Calculated properties

r²SCAN predicts that PtCa$_2$Si$_3$ (P6/mmm) has an interband ε2 (0.5 eV) of 28, an interband ε2 (0.75 eV) of 32, an interband ε2 (1 eV) of 13, an interband ε2 (1.25 eV) of 11, an interband ε2 (1.5 eV) of 8.0 and an interband ε2 (2 eV) of 9.3.